Simulation summary

Calculations on akimotoite (MgSiO3) (space group R-3) (+2.25% shear strain between [11-20] and [0001]) with HSE06 yield a calculated E$_{gap}$ of 8.16 eV. Experiment gives unstrained MgSiO3 (enstatite, Pbca) a band gap of 8.8 eV (300 K, normal-incidence specular reflectance).

With r²SCAN+rVV10, we obtain for C₃H₉AlCl₂OSi (space group P2₁/c, No. 14) an effective electron mass in the b direction of 0.55 m_e, an electron effective mass at 23° from [10$\bar{1}$] of 0.56 m_e and an electron effective mass at 18° from [101] of 0.59 m_e.

Calculations on SnIrO$_{4}$ (space group Cmmm, No. 65) with r2SCAN yield a tin 5s density of states at the Fermi energy per eV per tin atom of 0.006, a tin 5p density of states at the Fermi energy per eV per tin atom of 0.009, an iridium 5d density of states at the Fermi energy per eV per iridium atom of 0.50 and an oxygen 2p density of states at the Fermi energy per eV per oxygen atom of 0.076.

Calculations on NiPt$_{2}$Cu$_{5}$ (space group Pbam, No. 55) with r2SCAN yield an enthalpy of formation of -0.12 eV atom⁻¹.

With r2SCAN, we obtain for Sr$_{6}$PN$_{2}$F$_{3}$ (space group C2/m, No. 12) an energy above the convex hull of 91 meV/atom, a cohesive energy (E$_{coh}$) of 4.29 eV atom⁻¹ and a crystal density of 4.09 g/cm³.

With r²SCAN+rVV10, we obtain for C₂H₃O₇PU (space group P2₁/c, No. 14) a ⟨q$_{Bader}$⟩(U) of 3.12 e, a ⟨q$_{Bader}$⟩(H) of 0.31 e, a ⟨q$_{Bader}$⟩(C) of 0.50 e, a ⟨q$_{Bader}$⟩(P) of 3.67 e and a ⟨q$_{Bader}$⟩(O) of -1.24 e.

Calculations on Ca$_{3}$Ni$_{2}$Pt$_{7}$ (space group R$\bar{3}$m, No. 166) with r2SCAN yield a principal EFG component V$_{zz}$ at the Ni site of 1.65 ×10²¹ V/m², a η$_{Q}$(Ni) of 0.00, a Ni quadrupolar coupling constant C$_{Q}$ (absolute value) of 6.47 MHz and a frequency of the uppermost Ni NQR line of 3.24 MHz.

With r2SCAN, we obtain for Mg3Au2In (space group Pmc21) a ⟨q$_{Bader}$⟩(Mg) of 1.55 e, a ⟨q$_{Bader}$⟩(Au) of -2.40 e and a ⟨q$_{Bader}$⟩(In) of 0.16 e.

With HSE06, we obtain for Fr$_{2}$LiSbBr$_{6}$ (space group Fm$\bar{3}$m, No. 225) a calculated E$_{gap}$ of 3.00 eV.

Calculations on C$_{6}$H$_{5}$AsN$_{2}$S$_{2}$ (space group P$\bar{1}$, No. 2) with r²SCAN+rVV10 yield an elastic stiffness constant C$_{11}$ of 17.2 GPa, an elastic stiffness constant C$_{12}$ of 10.0 GPa, an elastic stiffness constant C$_{13}$ of 9.0 GPa, an elastic stiffness constant C$_{22}$ of 22.0 GPa, an elastic stiffness constant C$_{23}$ of 8.0 GPa and an elastic stiffness constant C$_{33}$ of 17.6 GPa.

With r2SCAN, we obtain for Hf$_{2}$PtP (space group P2$_{1}$/m, No. 11) a free-carrier plasma frequency of 3.14 eV, an RMS Fermi velocity of 4.55 ×10⁵ m/s, a product of electrical resistivity ρ and carrier mean free path λ of 24.4 ×10⁻¹⁶ Ω m², an ω$_{p}$,min of 2.02 eV, a maximum Drude plasma frequency of 4.54 eV and a ρ$_{0λ}$ along the best axis of 12.5 ×10⁻¹⁶ Ω m².

With r2SCAN, we obtain for ScFe$_{4}$Ga$_{4}$Al$_{4}$ (space group I4/mmm, No. 139) a saturation magnetic polarisation J$_{s}$ of 0.46 T and a spin polarisation P(E$_{F}$) of -31 %.

Calculations on CaTi$_{2}$N$_{3}$(100) (space group Immm, No. 71) (9.9 Å film) with r2SCAN yield a surface energy of 1.83 J/m^2.

Calculations on TaCrC (space group P3m1, No. 156) (+1.5% biaxial strain in the (11-20) plane) with OFR2 yield a D(E) averaged from about 0.2 eV below to about 0.2 eV above E$_{F}$ of 0.469 states/eV per atom and an average band velocity magnitude at E$_{F}$ of 3.712 10⁵ m/s.

Calculations on SmSbOSe$_{2}$ (space group Pnma, No. 62) with HSE06+D3 yield a crystal density of 6.72 g/cm³ and an E$_{hull}$ (compound itself excluded from the hull) of 11 meV/atom.

Calculations on Y$_{4}$ScS$_{4}$ (space group I4/m, No. 87) with r2SCAN yield an unscreened Drude plasma energy of 3.57 eV, an unscreened plasma energy (minimum over polarisation directions) of 3.48 eV, a lowest plasmon energy ħω_pl of 12.90 eV, a negative of the ratio of the real to the imaginary part of the permittivity at 633 nm of 1.1, an α$_{s}$ (opaque sample) of 39 % and a T$_{lum}$ (film thickness 10 nm) of 50 %.